Simulation summary

- TaGe (space group Fm3̄m): MS2 density of electronic states g(E) within roughly 0.2 eV on either side of the Fermi level 0.601 states/eV per atom, average Fermi velocity 6.105 10⁵ m/s